r²SCAN run on Cs₇Ca₄(N₃)₁₅ (P1̄) finished: hull distance = 39 meV atom⁻¹, cohesive energy E_c = 4.28 eV per atom, ρ_calc = 2.84 g cm⁻³
r2SCAN+rVV10 run on Mn₂Ga₂S₅ (P3̄m1) finished: hull distance = 14 meV atom⁻¹, cohesive energy E_c = 4.10 eV per atom, ρ_calc = 3.83 g cm⁻³ [observed: density 3.73 g/cm³ (trigonal)]
r2SCAN+rVV10 run on Ga2Te3 (Cc) finished: hull distance = 0.0 meV atom⁻¹, cohesive energy E_c = 3.10 eV per atom, ρ_calc = 5.56 g cm⁻³, formation energy E_f calculated with spin–orbit coupling (SOC) = -0.375 eV per atom [observed: Ga2Te3 (F-43m): cohesive energy 3.04 eV per atom (heats of formation); Ga2Te3 (zinc blende, F-43m): density 5.57 g/cm³; Ga2Te3 (α, F-43m): formation enthalpy -239 kJ/mol, or -0.495 eV/atom]
r2SCAN+rVV10 run on (H₃O)HSO₄ (P2₁2₁2₁) finished: hull distance = 0.0 meV atom⁻¹, cohesive energy E_c = 3.88 eV per atom, ρ_calc = 2.21 g cm⁻³
r²SCAN run on Sr2Ti6O11N2 (Cm) finished: hull distance = 38 meV atom⁻¹, cohesive energy E_c = 6.53 eV per atom, ρ_calc = 4.25 g cm⁻³
r2SCAN+rVV10 run on ZrS3 (P21/m) finished: hull distance = 0.0 meV atom⁻¹, cohesive energy E_c = 5.24 eV per atom, ρ_calc = 3.72 g cm⁻³ [observed: density 3.66 g/cm³ (monoclinic, 298 K)]
r2SCAN+rVV10 run on Zn₃AsAt₃ (Pm) finished: hull distance = 0.0 meV atom⁻¹, ρ_calc = 6.65 g cm⁻³, formation energy E_f calculated with spin–orbit coupling (SOC) = -0.297 eV per atom
r²SCAN run on Na₃YNp₂S₆ (C2/m) finished: hull distance = 0.0 meV atom⁻¹, cohesive energy E_c = 4.82 eV per atom, ρ_calc = 4.83 g cm⁻³, formation energy E_f calculated with spin–orbit coupling (SOC) = -1.939 eV per atom
r²SCAN run on PbAc₂MgO₆ (P2₁/c) finished: hull distance = 0.0 meV atom⁻¹, cohesive energy E_c = 5.63 eV per atom, ρ_calc = 9.08 g cm⁻³, formation energy E_f calculated with spin–orbit coupling (SOC) = -2.743 eV per atom
r2SCAN+rVV10 run on C17H13F4NOS (P-1) finished: hull distance = 238 meV atom⁻¹, cohesive energy E_c = 5.08 eV per atom, ρ_calc = 1.67 g cm⁻³
r2SCAN+rVV10 run on Cu(NH₃)Cl (I2₁3) finished: hull distance = 50 meV atom⁻¹, cohesive energy E_c = 3.41 eV per atom, ρ_calc = 2.73 g cm⁻³
r2SCAN+rVV10 run on Gd(OH)₂Br (P2₁/m) finished: hull distance = 0.0 meV atom⁻¹, cohesive energy E_c = 4.89 eV per atom, ρ_calc = 5.93 g cm⁻³
r2SCAN+rVV10 run on CdCN3H6I3 (Cc) finished: hull distance = 14 meV atom⁻¹, cohesive energy E_c = 3.43 eV per atom, ρ_calc = 3.54 g cm⁻³, formation energy E_f calculated with spin–orbit coupling (SOC) = -0.440 eV per atom
r²SCAN run on ScVO₄ (Cmcm) finished: hull distance = 13 meV atom⁻¹, cohesive energy E_c = 6.47 eV per atom, ρ_calc = 3.40 g cm⁻³ [observed: ScVO4 (I41/amd): density 3600 kg/m³]
r²SCAN run on Ag2SbPS4 (Cm) finished: hull distance = 71 meV atom⁻¹, cohesive energy E_c = 3.13 eV per atom, ρ_calc = 4.43 g cm⁻³, formation energy E_f calculated with spin–orbit coupling (SOC) = -0.190 eV per atom
r²SCAN run on CsPrW₂O₈ (C2/c) (remark: 4f levels left out) finished: hull distance = 0.0 meV atom⁻¹, ρ_calc = 7.32 g cm⁻³, formation energy E_f calculated with spin–orbit coupling (SOC) = -2.714 eV per atom
r²SCAN run on Sr₂PdF₆ (Cmce) finished: hull distance = 1 meV atom⁻¹, cohesive energy E_c = 4.74 eV per atom, ρ_calc = 4.70 g cm⁻³
r²SCAN run on K₂PuO₄(O₂) (C2/m) finished: hull distance = 57 meV atom⁻¹, cohesive energy E_c = 4.32 eV per atom, ρ_calc = 4.14 g cm⁻³, formation energy E_f calculated with spin–orbit coupling (SOC) = -1.923 eV per atom
r2SCAN+rVV10 run on RbErSnTe₃ (P2₁/m) (remark: 4f levels left out) finished: hull distance = 20 meV atom⁻¹, ρ_calc = 5.55 g cm⁻³, formation energy E_f calculated with spin–orbit coupling (SOC) = -1.149 eV per atom
r2SCAN+rVV10 run on CsK2GaBi2 (Ibam) finished: hull distance = 44 meV atom⁻¹, cohesive energy E_c = 2.23 eV per atom, ρ_calc = 4.60 g cm⁻³, formation energy E_f calculated with spin–orbit coupling (SOC) = -0.431 eV per atom
r2SCAN+rVV10 run on Ba₂Po₃ (P1̄) finished: hull distance = 73 meV atom⁻¹, cohesive energy E_c = 3.78 eV per atom, ρ_calc = 6.77 g cm⁻³, formation energy E_f calculated with spin–orbit coupling (SOC) = -1.332 eV per atom
r2SCAN+rVV10 run on C4H7BF2N2O2 (P21/c) finished: hull distance = 299 meV atom⁻¹, cohesive energy E_c = 4.66 eV per atom, ρ_calc = 1.69 g cm⁻³
r²SCAN run on SrCuF4 (I4/mcm) finished: hull distance = 0.0 meV atom⁻¹, cohesive energy E_c = 4.59 eV per atom, ρ_calc = 4.45 g cm⁻³
r2SCAN+U run on TlCeIn₂Cl₆ (R3) finished: hull distance = 54 meV atom⁻¹, ρ_calc = 3.83 g cm⁻³
r2SCAN+rVV10 run on CsY₂InS₄ (P6̄m2) finished: hull distance = 49 meV atom⁻¹, cohesive energy E_c = 4.95 eV per atom, ρ_calc = 4.27 g cm⁻³
r2SCAN+rVV10 run on KAcSnS4 (P21/m) finished: hull distance = 23 meV atom⁻¹, cohesive energy E_c = 4.43 eV per atom, ρ_calc = 4.23 g cm⁻³, formation energy E_f calculated with spin–orbit coupling (SOC) = -1.495 eV per atom
r2SCAN+U run on ScMoF6 (Fm-3m) finished: hull distance = 6 meV atom⁻¹, ρ_calc = 3.14 g cm⁻³
r2SCAN+rVV10 run on Ca₃TeSe₂ (P3̄m1) finished: hull distance = 18 meV atom⁻¹, cohesive energy E_c = 4.61 eV per atom, ρ_calc = 4.05 g cm⁻³, formation energy E_f calculated with spin–orbit coupling (SOC) = -2.178 eV per atom
r2SCAN+rVV10 run on Cs₅BiH₂ (Cmcm) finished: hull distance = 43 meV atom⁻¹, cohesive energy E_c = 1.76 eV per atom, ρ_calc = 4.14 g cm⁻³, formation energy E_f calculated with spin–orbit coupling (SOC) = -0.375 eV per atom
r²SCAN run on ordered Sr₀.₅Ca₀.₅WO₄ (I4̄m2) finished: hull distance = 63 meV atom⁻¹, cohesive energy E_c = 6.37 eV per atom, ρ_calc = 5.39 g cm⁻³, formation energy E_f calculated with spin–orbit coupling (SOC) = -2.812 eV per atom
r2SCAN+rVV10 run on C18H11ClN2S (P-1) finished: hull distance = 284 meV atom⁻¹, cohesive energy E_c = 5.35 eV per atom, ρ_calc = 1.50 g cm⁻³
r2SCAN+rVV10 run on RbSbS2 (P-1) finished: hull distance = 0.0 meV atom⁻¹, cohesive energy E_c = 3.32 eV per atom, ρ_calc = 3.85 g cm⁻³, formation energy E_f calculated with spin–orbit coupling (SOC) = -0.868 eV per atom